Simulation summary

PBEsol+DMFT gives the (100) surface of TaFeSi [Pnma] (12.2 Å film) (remark: doubtful: the result may owe much to the strain of another method's geometry) an electronic specific heat coefficient of 13.929 mJ/(mol K²).
PBEsol+DMFT gives orthorhombic TiTa₂Si₆ [#21] an electronic specific heat coefficient of 4.995 mJ/(mol K²).